First-principles data

crystal & symmetry & method & unit cell volume [Å³] & number of formula units Z \\
\hline
MgTaRuCu & P42/mmc & PET-OMAD-S (machine-learned potential) & 118.4 & 2 \\